Computed values

According to MACE-MPA-0 (machine-learned potential), Rh5Ag3 (Pmm2) has a unit cell volume (8 atoms) of 123.6 Å³.
According to r2SCAN meta-GGA, LiAlPb2O6 (R3) has a unit cell volume (hexagonal axes, Z = 3) of 343.7 Å³.